According to r²SCAN, MoNbTi2 (F-43m) has a ΔE_hull of 33 meV/atom, an energy of cohesion of 5.39 eV per atom, a total DOS at the Fermi energy of 1.02 per eV per atom, an unenhanced Sommerfeld coefficient γ of 9.60 mJ/(mol K²) and a calculated density of 7.00 g cm⁻³.